CaMgMnN2 (P-3m1), element: Mn | PBEsol+U+V (U and V by linear response) | largest magnetic moment on any atom calculated with PBEsol+U+V 3.83 Bohr magnetons
ordered Zr₀.₇₅Hf₀.₂₅N (Cmmm) | r2SCAN | cell volume per atom 11.9 Å³ per atom
Re (Fm-3m) | r2SCAN | mean density of states in a window of roughly ±0.2 eV centred on E_F 0.783 states/eV per atom | average Fermi velocity 7.759 10⁵ m/s | Hill-averaged shear modulus G_H 199.2 GPa | E_Hill 510.6 GPa | elastic tensor component C11 589.5 GPa | elastic tensor component C12 288.9 GPa; vs measured: Re (P63/mmc): shear modulus = 174 GPa; Re (hcp, P63/mmc): Young's modulus = 460 GPa (293 K, in tension)
Pt₂U (I4/mmm) | r2SCAN | density ρ 17.65 g/cc | cohesive energy 6.57 eV per atom | N(E_F) 0.557 per eV per atom
NpCsO₄ (P4/mmm) | PBE | density ρ 6.04 g/cc | energy relative to competing phases -82 meV atom⁻¹ | cohesive energy 5.52 eV per atom
MnRb₂Cl₅ (Cmc2₁), double counting: following, kelvin: 600 | PBEsol+DMFT at 600 K, paramagnetic | PM-phase electronic gap within DMFT 1.0 eV | largest long-time local moment (z component, paramagnetic DMFT) 4.0 Bohr magnetons | largest instantaneous local magnetic moment along one axis from DMFT 4.14 Bohr magnetons
SrTl₄S₃ (I4/mcm) | r2SCAN | formation enthalpy -0.86 eV per atom
HgInGaSe2 (P3m1) | r²SCAN+rVV10 | calculated Kane energy at the minimum direct band gap 3.21 eV